DFT results

| Formula | Symmetry | Theory | Remark | Largest atomic moment [μB] | Magnetisation [T] | Lead of parallel spins over the best other order [meV per magnetic atom] |
|---|---|---|---|---|---|---|
| hexagonal Ba3SnN | P63/mmc, #194 | HSE06 | the magnetic order is undecided | 0.48 | 0.06 | 11 |